When CsRbLi2Cd2Te4 (C222) is calculated with GGA-PBEsol, the cell volume V is 638.1 Å³ and the number of formula units Z is 2.

When Cu2GePbP4 (I-4) is calculated with r²SCAN, the cell volume V is 324.7 Å³ and the number of atoms in the cell is 16.

When Cs<sub>4</sub>BiTaCl<sub>12</sub> (R-3m) is calculated with GGA-PBE, the cell volume V (hexagonal axes, 54 atoms) is 2019 Å³.

When VMo<sub>3</sub>Se<sub>7</sub>Te (P3m1) is calculated with r2SCAN+D3(BJ), the cell volume V (Z = 1) is 251.1 Å³.

We ran SCAN on BeZnSeTe (Pmm2) and found that its cell volume V is 89.42 Å³, its number of formula units Z is 1 and its volume per atom is 22.35 Å³.

We ran DFT-LDA on Y<sub>2</sub>ZnAl<sub>6</sub> (C2/m) and found that its cell volume V (18 atoms) is 328.3 Å³.

We ran HSE on In<sub>2</sub>WN<sub>4</sub> (R-3) and found that its cell volume V (hexagonal axes) is 2095 Å³ and its number of atoms in the cell is 126.

When CdZn<sub>3</sub>Te<sub>4</sub> (R3m) is calculated with BEEF-vdW, the cell volume V (hexagonal axes) is 765.8 Å³, the number of formula units Z is 3 and the volume per atom is 31.91 Å³.

When Tm<sub>2</sub>Fe<sub>12</sub>P<sub>7</sub> (P-6) is calculated with r²SCAN, the cell volume V (21 atoms) is 259.6 Å³.

We ran PET-OMat-S (machine-learned potential) on VMoN2 (P63/mmc) and found that its cell volume V (8 atoms) is 75.51 Å³.

We ran r2SCAN+rVV10 on VCu<sub>3</sub>P<sub>2</sub> (P4<sub>2</sub>/mcm) and found that its cell volume V (Z = 2) is 164.4 Å³.

We ran PET-OMat-S (machine-learned potential) on KMn<sub>4</sub>As<sub>3</sub> (P4/mmm) (remark: doubtful: it relaxed to a cell whose proportions differ from the given one's by over 8%) and found that its cell volume V is 151.6 Å³ and its number of atoms in the cell is 8.